Simulation summary

| Crystal | Symmetry | Method | Result |
|---|---|---|---|
| Cs2PtH2 | I4/mmm | PBEsol | unit cell volume 248.6 Å³; number of formula units Z 2 |
| ScAgF4 | No. 123 | PET-OMat-S (machine-learned potential) | unit cell volume (Z = 1) 106.9 Å³; volume per atom 17.81 Å³ |
| Zr3ScC4 | No. 166 | r2SCAN | unit cell volume (hexagonal axes) 312.5 Å³; number of formula units Z 3 |
| dimagnesium tricarbide | No. 58 | PBEsol | unit cell volume (10 atoms) 124.9 Å³ |
| calcite-type scandium orthoborate | No. 167 | r2SCAN | unit cell volume (hexagonal axes, 30 atoms) 300.6 Å³ |
| NaSbSeTe | No. 160 | MACE-MPA-0 (machine-learned potential) | unit cell volume (hexagonal axes, Z = 3) 354.7 Å³ |
| Nb8BeCa7F48 | No. 1 | r2SCAN | unit cell volume (Z = 1) 1043 Å³; volume per atom 16.30 Å³ |
| AlGa5Co6 | No. 65 | PBEsol | unit cell volume (24 atoms) 273.9 Å³ |